Task: estimate the Meep, on r2SCAN result for rhombohedral Co4PtGa5 (#166).
Answer: contrast of the reticle's dense line/space pattern 95.3 % and best focus (BF) difference between two pitches on the photomask 5.9 nm